Computed values

Compound, Symmetry, Method, Remark, Result
Sr8Fe3Ga4CrP4O12, "P-42m, tetragonal", DFT-r2SCAN, -, unit cell volume (Z = 1) 477.4 Å³; volume per atom 14.92 Å³
Ca5Zn4Ga, "P4/mmm, tetragonal", DFT-r2SCAN, -, unit cell volume 244.0 Å³; number of formula units Z 1; volume per atom 24.40 Å³
B2 CoAl, Pm-3m, DFT-r2SCAN, -, unit cell volume (Z = 1) 22.76 Å³; volume per atom 11.38 Å³
K2NaAs, "P6_3/mmc, hexagonal", DFT-r2SCAN, -, volume of the conventional unit cell 258.1 Å³; number of atoms in the cell 8
NiO, P63/mmc, DFT-HSE06, -, unit-cell volume (12 atoms) 109.6 Å³
VCu3, "Pm-3m, cubic", SCAN, -, volume of the unit cell (4 atoms) 49.86 Å³; volume per atom 12.46 Å³
YScPdCu, "Amm2, orthorhombic", r2SCAN+SOC, -, unit-cell volume 160.6 Å³; number of formula units Z 2
MgSc2ZrTe6, P-31m, r2SCAN+rVV10, -, unit-cell volume 591.2 Å³; number of formula units Z 2
ordered Cd0.5Zn0.5O, "Cm, monoclinic", DFT-PBEsol, -, cell volume V 333.1 Å³; number of atoms in the cell 24
As2Se3, "P-3m1, trigonal", rVV10, -, unit cell volume (Z = 1) 123.2 Å³
Pt2Si, "Fm-3m, cubic", DFT (LDA), -, conventional cell volume (Z = 4) 180.0 Å³
hexagonal YAlO3, -, BLYP, -, unit-cell volume 122.9 Å³; number of atoms in the cell 10
BaMnF4, Cmc21, DFT-r2SCAN, not the ground state, unit cell volume (Z = 4) 380.3 Å³
BaCu2P4, "Fddd, orthorhombic", r2SCAN+rVV10, -, unit cell volume 1038 Å³; number of formula units Z 8
GaHfN2, "P2/m, monoclinic", DFT-r2SCAN, -, cell volume (80 atoms) 968.0 Å³
V2Mo3Cr4, P-3m1, r2SCAN+rVV10, -, cell volume V (Z = 1) 117.9 Å³
ZrCd, "P4/mmm, tetragonal", DFT-r2SCAN, -, volume of the conventional unit cell (Z = 3) 132.2 Å³
MgC4O4, I41/amd, MACE-MPA-0 (machine-learned potential), -, unit cell volume 425.2 Å³; number of formula units Z 4
Na3NbSe4, Pmn21, DFT-PBE, -, cell volume V (16 atoms) 530.7 Å³
HfTi5C3, "C2/m, monoclinic", DFT-r2SCAN, -, cell volume V (36 atoms) 493.2 Å³
Ag5Al, "Cmmm, orthorhombic", EAM (force field), -, cell volume 203.3 Å³; number of formula units Z 2
1T-SnSe2, "P-3m1, trigonal", PET-OMat-S+D3(BJ) (machine-learned potential), -, conventional cell volume (3 atoms) 77.14 Å³
HfSiO4, C2/m, DFT-PBE, -, cell volume (24 atoms) 275.1 Å³
CdSnO2, "Imma, orthorhombic", PBE+D3(BJ), -, volume of the unit cell (Z = 4) 272.7 Å³; volume per atom 17.04 Å³